Calculated properties

1. Ta2Fe3Ga (space group P6_3/mmc): PBEsol+DMFT electronic specific-heat coefficient γ 86.88 mJ/(mol K²)
2. TlCu2ZrF8 (space group C2/m): r2SCAN+U energy above hull (E_hull) 127 meV per atom, DOS(EF) 0.39 per eV per atom, Sommerfeld parameter γ from the bare DOS at EF 11.0 mJ/(mol K²), theoretical density 4.92 g/cm³, heat of formation with spin-orbit effects included -2.608 eV/atom
3. Co2NiCuAl4 (space group P4mm): PBEsol+DMFT electronic specific-heat coefficient γ 9.952 mJ/(mol K²)
4. Pd16B3 (space group C2/c): r2SCAN, quasi-harmonic to first order, at constant pressure, with the electrons' part, if any CP (r²SCAN, T = 300 K) 445 J/(mol K)
5. MoAl (space group Pm-3m): PBEsol+DMFT electronic specific-heat coefficient γ 7.660 mJ/(mol K²)
6. Sr4Zn3In (space group I4/mmm): DFT-r2SCAN energy above hull (E_hull) 50 meV per atom, cohesive energy of the solid 2.01 eV/atom, DOS(EF) 0.57 per eV per atom, Sommerfeld parameter γ from the bare DOS at EF 10.80 mJ/(mol K²), theoretical density 4.50 g/cm³
7. In2O3-Al2O3-Ga2O3-SnO2 glass (molar ratio 31.6:22.8:21.1:24.6): r2SCAN+rVV10 (remark: a learned potential made the glass) vibrational contribution to the entropy at 300 K 2.27 k_B per atom, zero-point vibrational energy (ZPVE) 72.0 meV per atom
8. La3CoC4 (space group P-1): PBEsol+DMFT electronic specific-heat coefficient γ 3.568 mJ/(mol K²)
9. Pd5HgAs (space group P4/mmm): DFT-r2SCAN energy above hull (E_hull) 0.0 meV per atom, cohesive energy of the solid 3.74 eV/atom, DOS(EF) 0.35 per eV per atom, Sommerfeld parameter γ from the bare DOS at EF 5.81 mJ/(mol K²), theoretical density 11.75 g/cm³, heat of formation with spin-orbit effects included -0.340 eV/atom
10. Ca3Pd3Ge (space group Cmcm): DFT-r2SCAN energy above hull (E_hull) 55 meV per atom, cohesive energy of the solid 3.93 eV/atom, DOS(EF) 0.57 per eV per atom, Sommerfeld parameter γ from the bare DOS at EF 9.38 mJ/(mol K²), theoretical density 5.50 g/cm³
11. LaYAu3 (space group Cmcm): DFT-r2SCAN energy above hull (E_hull) 1 meV per atom, cohesive energy of the solid 4.58 eV/atom, DOS(EF) 0.79 per eV per atom, Sommerfeld parameter γ from the bare DOS at EF 9.30 mJ/(mol K²), theoretical density 11.17 g/cm³, heat of formation with spin-orbit effects included -0.944 eV/atom
12. Y5Ir3 (space group P4/ncc): DFT-r2SCAN energy above hull (E_hull) 0.0 meV per atom, cohesive energy of the solid 6.08 eV/atom, DOS(EF) 0.64 per eV per atom, Sommerfeld parameter γ from the bare DOS at EF 12.00 mJ/(mol K²), theoretical density 8.97 g/cm³, heat of formation with spin-orbit effects included -0.814 eV/atom